First-principles data

Crystal	Symmetry	Method	Theoretical band gap [eV]
GeLi2S2Se	Cmc21, #36	HSE06 hybrid DFT	3.22